Calculated properties

When Pu(BF4)3 (P63/m) is calculated with r2SCAN shifted to the HSE06 gap, the refractive index at 589 nm (across c) is 1.39 and the refractive index at 589 nm (along c) is 1.40.